{"formula": "LaPtSr₂", "sg": "P4/nmm, tetragonal", "xc": "DFT (r2SCAN)", "nearest neighbours (Sr–Pt) [Å]": 3.01, "nearest neighbours (Sr–Sr) [Å]": 4.22}
{"formula": "La₅Sc₄Sn₄", "sg": "I4/m, tetragonal", "xc": "DFT (r2SCAN)", "states at the Fermi level per eV per atom of its element (La 5d)": 0.67, "states at the Fermi level per eV per atom of its element (La 4f)": 0.059, "states at the Fermi level per eV per atom of its element (Sc 3d)": 0.70, "states at the Fermi level per eV per atom of its element (Sn 5s)": 0.007, "states at the Fermi level per eV per atom of its element (Sn 5p)": 0.13}
{"formula": "CuNaScTe₃", "sg": "P2₁/m, monoclinic", "xc": "r2SCAN+rVV10", "resistivity times mean free path along worst axis [×10⁻¹⁶ Ω m²]": 882}
{"formula": "BaFPt", "sg": "R3̄m, rhombohedral", "case": "at 300 kelvin", "xc": "DFT (r2SCAN)", "frequency below which heat is carried in 100 nm grains (50%) [cm-1]": 60, "frequency below which heat is carried in 100 nm grains (90%) [cm-1]": 114}
{"formula": "AlNNd₂O₃", "sg": "I4mm, tetragonal", "xc": "DFT (r2SCAN)", "isochoric specific heat at 298 K [J/(g K)]": 0.358}
{"formula": "LaPu2H8", "sg": "Immm", "xc": "DFT (r2SCAN)", "computed band gap with spin-orbit coupling [eV]": 0.00}
{"formula": "CrNiRh₂", "sg": "P4/mmm, tetragonal", "case": "spin-paired calculation", "xc": "DFT (r2SCAN)", "volume [Å³/atom]": 12.4}
{"formula": "RuSi₂", "sg": "P4/mmm, tetragonal", "xc": "MVS", "density of states within about 0.2 eV of the Fermi level [states/eV per atom]": 0.293, "mean Fermi velocity [10⁵ m/s]": 4.356}